{"formula": "calcium indium antimonide (Ca5In2Sb6)", "sg": "Pbam", "xc": "HSE06+D3", "cell volume V [Å³]": 744.1, "number of atoms in the cell": 26}
{"formula": "beryllium tin zinc telluride (BeSn2ZnTe4)", "sg": "P-1", "xc": "GGA-PBEsol", "volume of the conventional unit cell (8 atoms) [Å³]": 203.3}
{"formula": "Rh3PbH", "sg": "Pm-3m", "xc": "r²SCAN", "unit cell volume (5 atoms) [Å³]": 65.35}
{"formula": "cesium copper oxide (Cs5Cu4O9)", "sg": "Imm2", "xc": "r²SCAN", "volume of the conventional unit cell (Z = 2) [Å³]": 860.8}
{"formula": "calcium silver neptunium chloride (CaAg2NpCl8)", "sg": "P2/m", "xc": "r²SCAN+rVV10", "volume of the unit cell (Z = 1) [Å³]": 317.5}
{"formula": "Ga4OSe4", "sg": "Cm", "xc": "r²SCAN", "volume of the conventional unit cell [Å³]": 435.2, "number of atoms in the cell": 18}
{"formula": "HgCdSTe", "sg": "R3m", "xc": "GGA-PBE", "unit cell volume (hexagonal axes) [Å³]": 377.8, "number of formula units Z": 3, "volume per atom [Å³]": 31.48}
{"formula": "Tl8Se3Br2", "sg": "C2/m", "xc": "r²SCAN+rVV10", "volume of the unit cell [Å³]": 870.2, "number of atoms in the cell": 26}
{"formula": "zirconium titanium vanadium germanide (Zr3TiV2Ge4)", "sg": "Amm2", "xc": "HSE", "unit cell volume (20 atoms) [Å³]": 338.7}
{"formula": "CsAc2IO8", "sg": "P2/m", "xc": "r²SCAN", "cell volume [Å³]": 198.1, "number of formula units Z": 1}
{"formula": "neodymium copper telluride (NdCuTe2)", "sg": "P21/c", "xc": "r²SCAN+rVV10", "unit cell volume (16 atoms) [Å³]": 431.4}
{"formula": "BiSbTe3", "sg": "Cm", "xc": "PET-OMat-S+D3(BJ) (machine-learned potential)", "volume of the conventional unit cell [Å³]": 988.9, "number of formula units Z": 6}
{"formula": "chalcopyrite GaAgTe2", "xc": "vdW-DF-cx", "cell volume (Z = 4) [Å³]": 483.4, "volume per atom [Å³]": 30.21}
{"formula": "niobium titanium vanadium silicide (NbTiVSi6)", "sg": "Fmm2", "xc": "PET-OMAD-S (machine-learned potential)", "conventional cell volume (36 atoms) [Å³]": 491.7}
{"formula": "Ba4P2O", "sg": "Cmce", "xc": "optB88-vdW", "volume of the unit cell [Å³]": 896.9, "number of atoms in the cell": 28}
{"formula": "Al4NAsSb2", "sg": "R3m", "xc": "HSE", "unit cell volume (hexagonal axes, 24 atoms) [Å³]": 541.4}
{"formula": "barium palladium silicide (Ba2PdSi)", "sg": "R3m", "xc": "r²SCAN+rVV10", "unit cell volume (hexagonal axes, 12 atoms) [Å³]": 446.8, "volume per atom [Å³]": 37.23}
{"formula": "CdSiO3", "sg": "R32", "xc": "GGA-PBE", "cell volume (hexagonal axes) [Å³]": 318.0, "number of atoms in the cell": 30}
{"formula": "indium gallium antimonide (InGa2Sb3)", "sg": "R3", "xc": "GGA-PBEsol", "unit cell volume (hexagonal axes, 36 atoms) [Å³]": 1098}
{"formula": "lithium nickel rhodium oxide (Li2Ni3RhO8)", "sg": "C2/m", "xc": "r²SCAN+U", "unit cell volume [Å³]": 273.6, "number of formula units Z": 2}
{"formula": "CoB2O4", "sg": "I-4", "xc": "r²SCAN+U", "volume of the unit cell [Å³]": 117.3, "number of formula units Z": 2, "volume per atom [Å³]": 8.380}
{"formula": "NiCr2GeO6", "sg": "Pnma", "xc": "r²SCAN+U", "unit-cell volume (Z = 4) [Å³]": 422.0}
{"formula": "titanium copper antimonide (TiCu5Sb)", "sg": "P4/mmm", "xc": "LAK", "volume of the conventional unit cell (Z = 1) [Å³]": 111.0}
{"formula": "cesium zirconium selenide (CsZr2Se6)", "sg": "Immm", "xc": "GGA-PBEsol", "volume of the conventional unit cell (Z = 2) [Å³]": 467.5}